Calculated properties

| Formula | Space group | Functional | Result |
|---|---|---|---|
| Hf3Co2Cu3 | P-62m | r²SCAN | cell volume V (Z = 1) 122.1 Å³ |
| InAlAsSb | Pmm2 | PBE+D3 | unit cell volume 116.9 Å³; number of atoms in the cell 4 |
| antimony(III) fluoride | Ama2 | r2SCAN+D3 | unit-cell volume (16 atoms) 254.1 Å³ |
| TaSiCSn | P3m1 | PBEsol | cell volume V 197.2 Å³; number of atoms in the cell 12 |
| CaIn2Ir4Ge4 | I-42m | PBEsol | unit cell volume (Z = 2) 413.1 Å³ |
| C12H4I4O2S4 | P-1 | optPBE-vdW | unit cell volume (26 atoms) 461.2 Å³ |
| Fr4HfTe4 | I-42m | r²SCAN | conventional cell volume 970.5 Å³; number of formula units Z 2; volume per atom 53.92 Å³ |
| Cd4S3Te | Cm | r²SCAN | unit-cell volume 442.2 Å³; number of formula units Z 2 |